DFT results

BaSr3Ge2 in Pmc21 by r2SCAN => elastic constant C<sub>11</sub> 53.7 GPa, elastic constant C<sub>12</sub> 21.6 GPa, elastic constant C<sub>13</sub> 15.3 GPa, elastic constant C<sub>22</sub> 51.1 GPa, elastic constant C<sub>23</sub> 19.9 GPa, elastic constant C<sub>33</sub> 44.2 GPa
Cu<sub>3</sub>Se<sub>2</sub>F<sub>2</sub> in No. 14 by r2SCAN => elastic constant C<sub>44</sub> 15.4 GPa, elastic constant C<sub>55</sub> 18.5 GPa, elastic constant C<sub>66</sub> 11.5 GPa, elastic constant C<sub>15</sub> -8.6 GPa, elastic constant C<sub>25</sub> 5.2 GPa, elastic constant C<sub>35</sub> -21.6 GPa